Calculated properties

F₁₀Sn₃Zr in Cmcm by r²SCAN (remark: has imaginary modes) → electronic dielectric constant 3.19, index of refraction 1.79, birefringence magnitude 0.080, below-gap reflectance 0.080, electronic polarizability 21.0 Å³ per formula unit, largest ω_LO among the polar modes 591 cm-1
C-type Ce₂O₃ by HSE → electronic dielectric constant 3.88, index of refraction 1.97, birefringence magnitude 0.000, below-gap reflectance 0.107, electronic polarizability 10.3 Å³ per formula unit [experimental value: Ce2O3 (P-3m1): refractive index = 1.95]
As₄Be₂SiSn in I4̄ by r²SCAN → electronic dielectric constant 10.6, ionic dielectric constant ε_ion 1.47, index of refraction 3.25, birefringence magnitude 0.063, below-gap reflectance 0.281, electronic polarizability 29.9 Å³ per formula unit
Cu₂F₂H₃KO₈P₂ in C2/m by HSE → electronic dielectric constant 2.54, index of refraction 1.59, birefringence magnitude 0.080, below-gap reflectance 0.052, electronic polarizability 16.1 Å³ per formula unit